Calculated properties

Calculations on Sr2AuGa4Ge3 (P-4m2, No. 115) with r²SCAN yield a volume of the conventional unit cell of 216.5 Å³ and a number of atoms in the cell of 10.
With PET-OMat-S (machine-learned potential), we obtain for NaCl-type LuSe a conventional cell volume (Z = 4) of 179.0 Å³.
Calculations on PdPtTe2 (Pmmm) with r²SCAN yield a cell volume of 107.3 Å³ and a number of formula units Z of 1.
Calculations on MgCoZn12 (C2/m, No. 12) with r²SCAN yield a unit cell volume (28 atoms) of 398.7 Å³.
Calculations on YRh2B2C (I4/mmm, No. 139) with r²SCAN yield a unit cell volume (Z = 2) of 146.9 Å³.
Calculations on tetragonal scheelite BiVO4 with PET-OMAD-S (machine-learned potential) yield a unit cell volume of 301.8 Å³ and a number of formula units Z of 4.
Calculations on Xe (P6_3/mmc, No. 194) with HSE06+D3 yield a volume of the conventional unit cell of 143.6 Å³, a number of atoms in the cell of 2 and a volume per atom of 71.82 Å³.
Calculations on HfPd2Cu (P4/mmm, No. 123) with r²SCAN yield a unit cell volume (4 atoms) of 62.55 Å³.
With PET-OMat-S (machine-learned potential), we obtain for Al2S2Se (I4_1md, No. 109) a volume of the unit cell (Z = 4) of 502.1 Å³ and a volume per atom of 25.10 Å³.
With PET-MAD-S 1.6 (machine-learned potential), we obtain for Pb2Hg2SeTe3 (R-3m, No. 166) a cell volume (hexagonal axes) of 729.8 Å³ and a number of formula units Z of 3.
With r²SCAN, we obtain for SnGe4Se5 (C2/m, No. 12) a unit cell volume of 464.8 Å³, a number of formula units Z of 2 and a volume per atom of 23.24 Å³.
Calculations on Ta2TeSe2S (P3m1) with rev-vdW-DF2 yield a conventional cell volume of 137.0 Å³ and a number of atoms in the cell of 6.
Calculations on EuAgAl3 (I4mm) with r²SCAN yield a unit cell volume (10 atoms) of 208.9 Å³ and a volume per atom of 20.89 Å³.
Calculations on MgZnSe2 (R-3m, No. 166) with PBEsol yield a unit cell volume (hexagonal axes) of 231.8 Å³ and a number of atoms in the cell of 12.
Calculations on Li2InCl3 (Immm, No. 71) with r2SCAN+SOC yield a cell volume V of 268.2 Å³ and a number of atoms in the cell of 12.
Calculations on CsSb3Te2 (Cm, No. 8) with r2SCAN+rVV10 yield a volume of the unit cell of 438.0 Å³, a number of atoms in the cell of 12 and a volume per atom of 36.50 Å³.
With PET-OMat-S (machine-learned potential), we obtain for ZnPdCu2 (P4/mmm) a unit cell volume of 52.82 Å³ and a number of atoms in the cell of 4.
With LDA, we obtain for C15 CaPd2 (Fd-3m) a unit-cell volume of 425.0 Å³, a number of atoms in the cell of 24 and a volume per atom of 17.71 Å³.
Calculations on Cd3HgSe3S (Amm2) with PBEsol yield a volume of the unit cell of 440.6 Å³, a number of formula units Z of 2 and a volume per atom of 27.54 Å³.
Calculations on Ca6Ag6SbAsP4 (P-6, No. 174) with PBEsol yield a volume of the unit cell of 363.3 Å³ and a number of formula units Z of 1.
With PBEsol, we obtain for Ti3VMo2Ru2N4 (C2, No. 5) (remark: doubtful: it relaxed to a cell whose proportions differ from the given one's by over 8%) a conventional cell volume (24 atoms) of 273.7 Å³.
With r²SCAN, we obtain for Rb3H3As2O8 (P1, No. 1) a cell volume V of 245.6 Å³ and a number of formula units Z of 1.
Calculations on MgY2B6 (P6/mmm, No. 191) with r2SCAN+SOC yield a unit cell volume of 102.5 Å³, a number of atoms in the cell of 9 and a volume per atom of 11.39 Å³.
With r²SCAN, we obtain for PdAuGa4 (P4/mmm, No. 123) a unit cell volume of 108.2 Å³ and a number of formula units Z of 1.
Calculations on TiAg (R-3m, No. 166) with PET-OMat-S (machine-learned potential) yield a unit cell volume (hexagonal axes, 6 atoms) of 103.7 Å³.
With SevenNet-l3i5 (machine-learned potential), we obtain for Y2SbO2 (I4/mmm, No. 139) a cell volume (10 atoms) of 201.2 Å³ and a volume per atom of 20.12 Å³.
Calculations on Pd5Ag (C2/m, No. 12) with r2SCAN+SOC yield a unit cell volume of 183.4 Å³ and a number of atoms in the cell of 12.
Calculations on Pt4Au4MgAg7 (R3m, No. 160) with r²SCAN yield a volume of the unit cell (hexagonal axes) of 799.0 Å³ and a number of formula units Z of 3.
Calculations on CoNiBe3 (Cmcm, No. 63) with r²SCAN yield a conventional cell volume of 168.0 Å³ and a number of atoms in the cell of 20.
With HSE06+D3, we obtain for BaSnSeS2 (Pnma, No. 62) a unit-cell volume (Z = 4) of 485.2 Å³.
Calculations on Ag2V3S6Te (P-62m, No. 189) with PBEsol yield a unit cell volume (Z = 1) of 203.3 Å³ and a volume per atom of 16.94 Å³.
Calculations on CuO (P4_2/mmc, No. 131) with PBEsol yield a unit-cell volume of 43.26 Å³, a number of atoms in the cell of 4 and a volume per atom of 10.81 Å³.